DFT results

1. Mg2SbN in R-3m: LDA unit cell volume (hexagonal axes) 195.6 Å³, number of formula units Z 3
2. LaTiCu2Ni2 in P-3m1: PBEsol unit cell volume 96.65 Å³, number of atoms in the cell 6
3. V2ZnN in P6_3/mmc: AM05 unit cell volume (Z = 2) 90.95 Å³
4. CsCdAlSb2 in Cmme: r2SCAN+rVV10 unit cell volume 709.4 Å³, number of atoms in the cell 20, volume per atom 35.47 Å³
5. KAuSe in Cmcm: r²SCAN unit cell volume (12 atoms) 360.2 Å³
6. BiSO3F in P21/m: HSE06 unit cell volume 211.9 Å³, number of formula units Z 2
7. L12 Fe3Pt in Pm-3m: EAM (force field) unit cell volume (4 atoms) 47.73 Å³, volume per atom 11.93 Å³
8. RbTiCl3 in C2/m: r2SCAN+U+rVV10 unit cell volume (Z = 4) 524.4 Å³, volume per atom 26.22 Å³
9. BaSnO2F2 in R3m: PBE unit cell volume (hexagonal axes) 273.2 Å³, number of formula units Z 3
10. LiYAsH in P-6m2: r²SCAN unit cell volume (4 atoms) 58.08 Å³
11. beta-Ta2N: HSE12 unit cell volume 118.4 Å³, number of formula units Z 3, volume per atom 13.16 Å³
12. LaCoS3 in Pnma: r²SCAN unit cell volume 372.0 Å³, number of formula units Z 4
13. InLa2Zn3Al4 in P-4m2: r2SCAN+SOC unit cell volume (Z = 1) 207.4 Å³
14. Sn31MoSe32 in Cm: r2SCAN+rVV10 unit cell volume (128 atoms) 3438 Å³
15. Cu2TlS2 in I4/mmm: revPBE unit cell volume 209.9 Å³, number of atoms in the cell 10
16. Ca2CoO3 in Immm: CHGNet 0.3.0 (machine-learned potential) unit cell volume 154.4 Å³, number of formula units Z 2, volume per atom 12.86 Å³
17. CaAu2Sn2 in C2/m: PET-MAD-S 1.6 (machine-learned potential) unit cell volume (Z = 2) 245.0 Å³, volume per atom 24.50 Å³
18. Ta2Si in I4/mcm: HISS unit cell volume 190.2 Å³, number of atoms in the cell 12
19. MgTi2O5 in Cmc21: r²SCAN unit cell volume (Z = 4) 362.9 Å³
20. TaMo8 in I4/mmm: PBEsol unit cell volume (18 atoms) 279.3 Å³, volume per atom 15.52 Å³
21. ReC in P-6m2: r²SCAN unit cell volume (2 atoms) 19.96 Å³, volume per atom 9.980 Å³
22. Ba3SiS in Imma: LDA unit cell volume 755.3 Å³, number of atoms in the cell 20
23. TaMo in I4_1/amd: r²SCAN unit cell volume (16 atoms) 267.5 Å³, volume per atom 16.72 Å³
24. B2 ScAg: PBE unit cell volume 40.62 Å³, number of formula units Z 1
25. cristobalite-type GeO2 in P4_12_12: WC unit cell volume (Z = 4) 180.7 Å³
26. Ga2AlAs3 in I-4m2: PBEsol unit cell volume 273.5 Å³, number of formula units Z 2
27. Ca2CdAsSb in Cmc2_1: PBEsol unit cell volume (Z = 4) 538.1 Å³, volume per atom 26.90 Å³
28. TaRh2Zn in I4/mmm: PBEsol unit cell volume 114.5 Å³, number of atoms in the cell 8
29. Al4ZrTiO10 in Amm2: PBEsol unit cell volume (32 atoms) 342.4 Å³
30. Ti3TlC in Pm-3m: LDA unit cell volume (Z = 1) 72.50 Å³
31. Cs3P7 in R3: HSEsol unit cell volume (hexagonal axes, Z = 3) 1048 Å³
32. Ba2AgAuO4 in C2/m: r²SCAN unit cell volume 287.4 Å³, number of formula units Z 2